First-principles data

| formula | symmetry | method | plasma energy [eV] | RMS Fermi velocity [×10⁵ m/s] | figure of merit ρ0λ [×10⁻¹⁶ Ω m²] | minimum plasma frequency [eV] | ωp,max [eV] | product of resistivity and electron mean free path along the most favourable axis [×10⁻¹⁶ Ω m²] |
|---|---|---|---|---|---|---|---|---|
| Ca₃Mg₄Pt₄ | Immm | r2SCAN meta-GGA | 3.66 | 5.76 | 22.9 | 2.94 | 4.35 | 16.5 |